First-principles data

According to r²SCAN+rVV10, BPS4 [I222] has an electron effective mass for density of states calculations of 1.811 m_0, an electron effective mass in the lightest direction of 0.783 m_0, a heaviest principal electron mass of 2.806 m_0, a min[E_CB2(k) − E_CB1(k)] for k near the CBM of 1.54 eV, a hole density-of-states effective mass of 2.937 m_0 and a smallest principal effective mass of holes of 0.932 m_0. At the r2SCAN level, KAuO2 [Cmcm] shows an electron effective mass for density of states calculations of 2.50 m_0, an electron effective mass in the lightest direction of 0.60 m_0, a heaviest principal electron mass of 4.26 m_0, a vertical energy gap from the conduction band edge to the next band up of 0.08 eV, a hole density-of-states effective mass of 5.07 m_0 and a smallest principal effective mass of holes of 1.07 m_0.